Calculated properties

Rh(001)/Li2O(110) by r2SCAN+rVV10 → interlayer distance at the interface 2.14 Å
Ta(110)/corundum-type Al2O3(01−12) by r2SCAN+rVV10 → interlayer distance at the interface 2.05 Å
TiN(001)/Nb-ended NbB2(0001) by r2SCAN+rVV10 → interlayer distance at the interface 2.19 Å
In(101) on HfO2(100) (polar orthorhombic hafnia structure) by r2SCAN+rVV10 → interlayer distance at the interface 2.29 Å
Al3Sc(111)/ZnF2(110) by r2SCAN+rVV10 → interlayer distance at the interface 1.52 Å
Ru(0001)/Sn-ended CaSnO3(010) by r2SCAN+rVV10 → interlayer distance at the interface 1.76 Å
Ni(111)/YAlO3(100) by r2SCAN+rVV10 → interlayer distance at the interface 1.74 Å
Cu(111)/CuAlO2(01−12) by r2SCAN+rVV10 → interlayer distance at the interface 2.12 Å
Cr(110)/Y2Si2O7(111) by r2SCAN+rVV10 (remark: the interface didn't stay intact) → interlayer distance at the interface 1.24 Å
Rh(111)/InTaO4(010) by r2SCAN+rVV10 → interlayer distance at the interface 2.13 Å
Rh(001)/C54-type TiSi2(111) by r2SCAN+rVV10 → interlayer distance at the interface 1.26 Å
CuPd(110) on SiO2(101) (α-cristobalite structure) by r2SCAN+rVV10 → interlayer distance at the interface 2.42 Å